First-principles data

## KCe2Br6 (C2/m)
r²SCAN+U results
formation energy: -2.1 eV per atom

## ZrTeO5 (C2/c), electrons
HSE06 + SOC results
highest power factor over relaxation time (300 K): 3.6 ×10¹⁰ W/(m K² s)
highest power factor over relaxation time (600 K): 10 ×10¹⁰ W/(m K² s)
highest power factor over relaxation time (900 K): 21 ×10¹⁰ W/(m K² s)

## Ba3InP3 (Pnma)
r²SCAN results
magnetic moment: 0.0 μB per atom

## NdCuW2O8 (P-1), electrons
HSE06 results
Seebeck coefficient at 300 K (doping 1e+18 per cm³): -600 μV/K
Seebeck coefficient at 300 K (doping 1e+19 per cm³): -402 μV/K
Seebeck coefficient at 300 K (doping 1e+20 per cm³): -209 μV/K
Seebeck coefficient at 300 K (doping 1e+21 per cm³): -62 μV/K

## Ni15O16 (R-3m)
r²SCAN+U results
electron density of states mass: 1.8 m_e
effective density of conduction states at 300 K: 6.1e+19 per cm³
distance to the next conduction band of its spin: 0.06 eV
distance to the conduction bottom of the other spin: 2.47 eV
hole mass: 1.4 m_e
hole density of states mass: 1.8 m_e

## Ag2CdIn (Pmm2)
r²SCAN results
mean ε2 of the transitions between bands from 800 to 2500 nm: 29.3
mean absorption of a small sphere in water from 700 to 1350 nm: 3.0 μm² per μm³
mean absorption of a small sphere in water from 400 to 700 nm: 10.9 μm² per μm³

## Hf2ZrAu3Ag3Zn3 (Imm2)
r²SCAN+D3(BJ)-ATM results
remark: doubtful: it includes the strain energy of another functional's geometry
formation energy: -0.3 eV per atom

## RbYS2 (R-3m), Rb self-interstitial
r²SCAN+rVV10 with HSE06 band edges results
transition level above valence band (+1/0): 3.20 eV
transition level below conduction band (+1/0): 0.07 eV

## Ag7Zr6F31 (R-3)
r²SCAN results
bulk over shear modulus: 3.20
longitudinal sound speed: 4.70 km/s
transverse sound speed: 2.21 km/s
mean sound speed: 2.48 km/s
Debye temperature: 319 K
minimum lattice thermal conductivity: 0.94 W/(m K)

## C9H5NO3 (Pbcn)
r²SCAN+rVV10 shifted to the HSE06 gap results
refractive index at long wavelengths: 1.86
electronic permittivity: 3.46
refractive index at 589 nm: 1.96
birefringence at long wavelengths: 0.450
birefringence at 589 nm: 0.577
onset of direct absorption at 1 per μm: 2.70 eV

## Ca13Nb3Si8O36 (P1)
r²SCAN results
other spins edge below the valence band top: 2.27 eV
other spins edge above the conduction band bottom: 0.05 eV

## CaMg5Sn6 (Immm)
r²SCAN results
nearest neighbours (Mg–Sn): 3.11 Å
nearest neighbours (Ca–Sn): 3.24 Å

## ZrFeIr (Imma)
r²SCAN results
log moment slope with log volume: 0.96
hydrostatic bulk modulus: 197 GPa

## BaSrSbI (R3m)
AM05 results
calculated widest gap near the Fermi level: 1.173 eV
calculated gap between filled and empty levels: 1.173 eV

## I4/mmm ZrH2(101) on Cm InGa3N4(010) [wurtzite (11-20)]
r²SCAN+rVV10 results
shortest distance across: 2.21 Å
interface dipole: -0.49 eV

## VMn2Co5 (I4/mmm)
r²SCAN results
interband ε2 (0.5 eV): 67
interband ε2 (0.75 eV): 26
interband ε2 (1 eV): 27
interband ε2 (1.25 eV): 38
interband ε2 (1.5 eV): 42
interband ε2 (2 eV): 35

## TaNi12Si3 (P4/mmm)
r²SCAN results
plasma frequency: 2.19 eV
rms Fermi velocity: 3.07 ×10⁵ m/s
resistivity times mean free path: 32.2 ×10⁻¹⁶ Ω m²
lowest plasma frequency: 1.22 eV
highest plasma frequency: 2.53 eV
resistivity times mean free path along best axis: 23.7 ×10⁻¹⁶ Ω m²

## Sc3InS6 (R3)
r²SCAN results
volume: 21 Å³ per atom

## ordered Zr0.5Ti0.5Pd2 (Cmcm)
r²SCAN results
formation energy: -0.7 eV per atom

## BaLaZnNbO6 (P1), at T = 300 K
r²SCAN results
median free path (heat carriers): 20 nm
median speed (heat carriers): 2.9 km/s
median lifetime (heat carriers): 5.8 ps

## ZnGaAlTe4 (I-4)
HSE06 + SOC results
undoped carriers of each sign (900 K): 1.5e+15 per cm³

## Mg2FePtO6 (R3)
HSE06 results
calculated band gap: 0.0 eV

## Mn3Sn2 (Pnma), at T = 300 K
r²SCAN results
remark: metallic, and in good metals electrons carry most of the heat; the lattice part leaves out scattering by electrons, so may be too high
electronic thermal conductivity by Wiedemann Franz at 300 K (PBEsol): 5.6 W/(m K)
lattice thermal conductivity (a): 2.0 W/(m K)
lattice thermal conductivity (b): 2.1 W/(m K)
lattice thermal conductivity (c): 1.9 W/(m K)

## GaSbCl6 (P21/c)
r²SCAN+rVV10 results
calculated least direct gap: 4.08 eV
calculated band gap with spin-orbit coupling: 3.96 eV